Calculations on Co₂NiSi₆ (cobalt nickel silicide) (P3̄m1, No. 164) with SevenNet-0 (machine-learned potential) yield a conventional cell volume (Z = 1) of 117.1 Å³ and a volume per atom of 13.01 Å³. With DFT-PBEsol, we obtain for diamond-cubic Ge (Fd-3m) a cell volume of 182.8 Å³ and a number of atoms in the cell of 8. With DFT-r2SCAN, we obtain for the Zr-Ir compound Zr₄Ir (I4/m, No. 87) a unit cell volume of 208.7 Å³, a number of atoms in the cell of 10 and a volume per atom of 20.87 Å³. With HISS, we obtain for the Ti-Nb-Mo-Ni compound Ti₆Nb₂MoNi₃ (Cmmm, No. 65) a cell volume V (Z = 2) of 360.8 Å³.